{"formula": "GaI2Br", "sg": "P21/c", "xc": "r²SCAN+D4", "unit cell volume (Z = 4) [Å³]": 624.0}
{"formula": "Zn15Ti16SnO48", "sg": "R3", "xc": "r²SCANh", "unit cell volume (hexagonal axes, 240 atoms) [Å³]": 2470}
{"formula": "orthorhombic Bi2WO6", "sg": "#29", "xc": "revPBE+D3", "unit cell volume [Å³]": 495.0, "number of formula units Z": 4, "volume per atom [Å³]": 13.75}
{"formula": "monoclinic Cu4Cd2SiGeS8", "sg": "#6", "xc": "HISS", "unit cell volume (16 atoms) [Å³]": 313.6}
{"formula": "CaZnPb", "sg": "P63mc", "xc": "PET-OMAD-S (machine-learned potential)", "unit cell volume [Å³]": 144.7, "number of atoms in the cell": 6}
{"formula": "CrCo5", "sg": "P1", "xc": "GGA-PBEsol", "remark": "doubtful", "unit cell volume (Z = 1) [Å³]": 61.70}
{"formula": "trigonal Ga2Al2NAs3", "sg": "#156", "xc": "MACE-MPA-0 (machine-learned potential)", "unit cell volume (8 atoms) [Å³]": 160.2}
{"formula": "trigonal TiRh3Ga2", "sg": "#164", "xc": "r2SCAN meta-GGA", "unit cell volume [Å³]": 83.22, "number of atoms in the cell": 6}
{"formula": "monoclinic Nb2CSeTe", "sg": "#8", "xc": "rVV10", "unit cell volume (Z = 2) [Å³]": 190.5}
{"formula": "monoclinic FrScS2", "sg": "#15", "xc": "r2SCAN meta-GGA", "unit cell volume (16 atoms) [Å³]": 593.6, "volume per atom [Å³]": 37.10}
{"formula": "RhGe2", "sg": "Fm-3m", "xc": "rSCAN", "unit cell volume (12 atoms) [Å³]": 203.9}
{"formula": "monoclinic Fe7Ga3", "sg": "#12", "xc": "GGA-PBEsol", "unit cell volume [Å³]": 235.0, "number of formula units Z": 2}
{"formula": "cubic Ba3CaAu", "sg": "#221", "xc": "vdW-DF-cx", "unit cell volume (5 atoms) [Å³]": 243.3}
{"formula": "K3HF2", "sg": "P-3m1", "xc": "DFT-LDA", "unit cell volume [Å³]": 108.3, "number of formula units Z": 1, "volume per atom [Å³]": 18.06}
{"formula": "trigonal LaZrO2", "sg": "#143", "xc": "r2SCAN meta-GGA", "unit cell volume [Å³]": 1268, "number of formula units Z": 19}
{"formula": "triclinic GaCl2F", "sg": "#2", "xc": "r²SCAN+rVV10", "unit cell volume [Å³]": 1711, "number of formula units Z": 20}
{"formula": "trigonal YIrI", "sg": "#164", "xc": "r²SCAN+rVV10", "unit cell volume (Z = 2) [Å³]": 175.4}
{"formula": "tetragonal Hg2GeTe4", "sg": "#82", "xc": "GGA-PBEsol", "unit cell volume [Å³]": 445.3, "number of atoms in the cell": 14}
{"formula": "PdAuAgCu", "sg": "P4mm", "xc": "optB88-vdW", "unit cell volume (Z = 1) [Å³]": 62.67}
{"formula": "K2SnI6", "sg": "P21/c", "xc": "MACE-MPA-0 (machine-learned potential)", "unit cell volume [Å³]": 804.6, "number of formula units Z": 2}
{"formula": "tetragonal Ti3Au4", "sg": "#139", "xc": "MACE-MPA-0 (machine-learned potential)", "unit cell volume [Å³]": 239.2, "number of atoms in the cell": 14}
{"formula": "trigonal KAsS2", "sg": "#164", "xc": "HISS", "unit cell volume (Z = 1) [Å³]": 90.92}
{"formula": "NaCd2InS4", "sg": "Pmn21", "xc": "HSE06 hybrid DFT", "unit cell volume (Z = 2) [Å³]": 419.5}
{"formula": "cubic CoSbTe", "sg": "#198", "xc": "vdW-DF3-opt1", "unit cell volume (12 atoms) [Å³]": 240.8}